First-principles data

Er2OS2 in P21/c (at 600 K) was studied in r²SCAN, where its cubic forces at classical thermal displacements percent of harmonic equals 22, its four phonon percent of heat carrying phonons scattering equals 9 and its tunnelling percent of conductivity equals 16.